At the DFT-PBEsol level, Cu5Au2Al (I4/mmm, no. 139) shows a formation energy of -0.11 eV/atom.
According to DFT-HSE06, SrPbSSe (R3m, no. 160) has a formation energy of -1.42 eV/atom.
According to DFT-PBEsol, CuSi2 (P4/mmm, no. 123) has a formation energy of 0.18 eV/atom.
According to rev-vdW-DF2, BaRh2In (R-3m) has a formation energy of -0.30 eV/atom.
According to MACE-MPA-0 (machine-learned potential), VTa2TiN4 (P3m1, no. 156) has a formation energy of -1.13 eV/atom.
According to MACE-MPA-0 (machine-learned potential), Ag3P (Pmmn, no. 59) has a formation energy of 0.19 eV/atom.
According to BLYP, Hf3Ge2 (P4/mbm, no. 127) has a formation energy of -0.52 eV/atom.
According to DFT-PBEsol, WTiSn2Se8 (C2/m, no. 12) has a formation energy of -0.49 eV/atom.
According to DFT-r2SCAN, Cs2Cd3Te4 (Ibam, no. 72) has a formation energy of -0.89 eV/atom.
According to RPA@r2SCAN, BaPt3Ag2 (P6/mmm, no. 191) has a formation energy of -0.42 eV/atom.
At the PET-OMat-S (machine-learned potential) level, Mg2Pb3Se3Te2 (Imm2, no. 44) shows a formation energy of -0.66 eV/atom.
According to vdW-DF2, ZnPb4SeTe4 (Imm2) (remark: doubtful: it includes the strain energy of another functional's geometry) has a formation energy of -0.32 eV/atom.
According to MACE-MPA-0 (machine-learned potential), LaZnN (P4_2/mmc, no. 131) has a formation energy of -0.62 eV/atom.
At the DFT-r2SCAN level, HfVSi (Pnma, no. 62) shows a formation energy of -0.77 eV/atom.
At the DFT-r2SCAN level, K2TlCu3F12 (C2/m) shows a formation energy of -2.14 eV/atom.
According to DFT-r2SCAN, Ti9Cr4Ni (P63/mmc) has a formation energy of 0.00 eV/atom.
According to r2SCAN+U+rVV10, Li2CaMnI6 (R3, no. 146) has a formation energy of -1.32 eV/atom.
According to DFT-HSE06, Ru2VSi (Fm-3m, no. 225) has a formation energy of -0.90 eV/atom.
According to DFT-r2SCAN, TiRh2 (Pnma, no. 62) has a formation energy of -0.79 eV/atom.
At the DFT-r2SCAN level, Cr2MoCN2 (P6_3/mmc, no. 194) shows a formation energy of -0.44 eV/atom.
At the DFT-r2SCAN level, Y2ZrNi3Si3 (P-6m2, no. 187) shows a formation energy of -0.84 eV/atom.
According to r2SCAN+rVV10, Ag2CrV2Te6 (C2/m) has a formation energy of -0.31 eV/atom.
According to r2SCAN+D3(BJ), Ta2AgCl12 (P-1, no. 2) has a formation energy of -1.39 eV/atom.
At the LAK level, Tl2SBr2Cl4 (I4/mmm, no. 139) shows a formation energy of -0.72 eV/atom.
According to r2SCAN+U, Rb4AgCuTiF12 (I41md) has a formation energy of -2.81 eV/atom.
According to DFT-r2SCAN, Lu2Zn6Th2O6S7 (P-4m2) has a formation energy of -2.32 eV/atom.
According to DFT-r2SCAN, La2ScCu (P4mm, no. 99) has a formation energy of -0.04 eV/atom.
At the r2SCAN+D3(BJ) level, Nb4Se3S5 (Cm) shows a formation energy of -1.14 eV/atom.
At the DFT-r2SCAN level, Ba2RuRhPb2 (P-4m2, no. 115) shows a formation energy of -0.33 eV/atom.
At the r2SCAN+rVV10 level, TiSn3Sb5 (P-62m, no. 189) shows a formation energy of 0.04 eV/atom.
At the r2SCAN+U level, K3VF6 (C2/m, no. 12) shows a formation energy of -3.16 eV/atom. Experimentally, K3VF6 (phase not stated) has a formation enthalpy of -3.136 eV/atom (single crystal, 298 K).
According to r2SCAN+rVV10, KSnBrF2 (P2_1/m, no. 11) has a formation energy of -2.26 eV/atom.